First-principles data

DFT (r2SCAN) predicts that LaYPtZn in Amm2, orthorhombic has a shear modulus of 19.8 GPa, a Young's modulus of 54.4 GPa, a Poisson ratio of 0.37, a density of 8.26 g/cm³, a hydrostatic bulk modulus of 71.5 GPa and a universal anisotropy index of 0.64.